Crystal & Symmetry & Case & Functional & Remark & Result \\
\hline
strontium diazide (Sr(N$_{3}$)$_{2}$) & Fddd & - & DFT-r2SCAN & - & c$_{v}$ at 298 K 0.689 J/(g K) \\
CoPt2Zn & Pmmm & - & DFT-r2SCAN & - & bare intraband plasma frequency ħω_p 6.42 eV; lowest of the three principal unscreened plasma energies 5.62 eV; plasmonic quality factor −ε$_{1}$/ε$_{2}$ at 633 nm 0.03; absorptance averaged over the solar spectrum in the opaque limit 37 %; visible light transmittance of a 10 nm film 21 %; hyperbolic spectral bandwidth Δ(ħω) 0.00 eV \\
Ga$_{2}$Co$_{4}$LaCa$_{2}$ & C2/m & - & DFT-r2SCAN & - & atomic volume 19.3 Å³/atom \\
Tb$_{4}$Se$_{5}$ & I4/m & - & r²SCAN+rVV10 & 4f moments left out & net magnetic moment μ 0.00 μB per atom \\
TaMgCa$_{2}$O$_{6}$ & P2$_{1}$/c & - & DFT-r2SCAN & - & D(E$_{F}$) 0.59 per eV per atom \\
TaCu$_{3}$Te$_{2}$Se$_{2}$ & Cmm2 & for T = 600 K & r²SCAN+rVV10 & - & 50% thermal conductivity accumulation frequency 33 cm^-1; 90% thermal conductivity accumulation frequency 57 cm^-1 \\
LaBaNaBr$_{6}$ & P3 & - & DFT-r2SCAN & - & calculated min. direct gap 3.521 eV \\
chromium dinitride (CrN$_{2}$) & P6$_{3}$/mmc & - & DFT-r2SCAN & without LO-TO splitting & maximum zone-center phonon frequency (no LO-TO splitting) 1203 cm^-1 \\
zircon-type thulium(III) phosphate & - & (100) surface plane, outermost layer O, subsurface TmPO$_{2}$, from the bulk band edges & DFT-r2SCAN & 4f levels left out & valence band maximum below the vacuum level 8.12 eV \\
anhydrous magnesium chloride (MgCl$_{2}$) & - & free-standing 2D crystal & DFT (LDA) & - & EA 2.29 eV \\
MnRbSeCl$_{6}$ & P1 & - & r²SCAN+U+rVV10 & - & net magnetic moment μ 0.44 μB per atom \\
Ga$_{7}$InN$_{8}$ & Cm & Ga 2p3/2 core electrons & DFT-HSE06 & - & binding energy below the valence band edge 1112.44 eV \\